Computed values

When tetragonal WFe42Si13As2 in #107 is calculated with DFT (r2SCAN), the unit cell volume (Z = 2) is 1329 Å³ and the volume per atom is 11.46 Å³.
We ran PET-OMAD-S (machine-learned potential) on MgCd2Se3 in P3m1 and found that its conventional cell volume is 164.9 Å³ and its number of formula units Z is 1.
When tetragonal ZrNi2BeBC in #107 is calculated with DFT (r2SCAN), the volume of the unit cell is 127.8 Å³ and the number of atoms in the cell is 12.
We ran DFT (r2SCAN) on hexagonal Ir3B2 in #194 and found that its cell volume is 116.7 Å³ and its number of formula units Z is 2.
We ran SevenNet-0+D3(BJ) (machine-learned potential) on Ag2HgSiS2Se2 in Fmm2 and found that its unit cell volume is 763.9 Å³, its number of formula units Z is 4 and its volume per atom is 23.87 Å³.
When monoclinic Ni3Cu4 in #12 is calculated with DFT (PBEsol), the unit-cell volume is 152.0 Å³, the number of formula units Z is 2 and the volume per atom is 10.86 Å³.
When cubic ZrRu2Ge in #225 is calculated with hybrid DFT (HSE06), the unit cell volume (Z = 4) is 240.4 Å³.
When monoclinic LaRuGa in #12 is calculated with DFT (r2SCAN), the unit cell volume (Z = 4) is 261.0 Å³.
We ran RPBE on Na2PdH4 in I4/mmm and found that its volume of the unit cell is 198.5 Å³ and its number of atoms in the cell is 14.
We ran DFT (PBE) on IrRuGe2 in Pmc21 and found that its conventional cell volume is 121.7 Å³ and its number of atoms in the cell is 8.
We ran DFT (r2SCAN) on LiTl2ScCl6 in R-3 and found that its cell volume (hexagonal axes, 30 atoms) is 754.8 Å³.
We ran BLYP on Sn4S7Te in R3m and found that its unit cell volume (hexagonal axes) is 1003 Å³, its number of formula units Z is 3 and its volume per atom is 27.86 Å³.